We ran DFT-PBEsol on chalcopyrite magnesium silicon arsenide (No. 122) ((100)-plane biaxial strain: -4.5%) and found that its median optical transition energy E<sub>med</sub> is 3.953 eV, its strain-induced change in total energy is 28.48 meV per atom and its mean in-plane stress (negative in compression) is -4.481 GPa.
When AgAlGeS<sub>4</sub> (No. 5) is calculated with PBE0, the median optical transition energy E<sub>med</sub> is 8.023 eV.
We ran sX-LDA on zinc germanium phosphide (ZnGeP<sub>2</sub>) (No. 43) and found that its median optical transition energy E<sub>med</sub> is 4.610 eV.
We ran DFT-PBEsol on PbZrO3 (Amm2) and found that its median optical transition energy E<sub>med</sub> is 6.179 eV.
We ran DFT-PBEsol on Zn<sub>5</sub>HgSe<sub>3</sub>Te<sub>3</sub> (No. 156) and found that its median optical transition energy E<sub>med</sub> is 4.241 eV.
When Cs<sub>2</sub>Cu<sub>2</sub>ZrTe<sub>4</sub> (No. 21) is calculated with DFT-PBEsol, the median optical transition energy E<sub>med</sub> is 3.679 eV.
We ran LC-ωPBE on Cu2SiSe3 (Cc) and found that its median optical transition energy E<sub>med</sub> is 10.41 eV.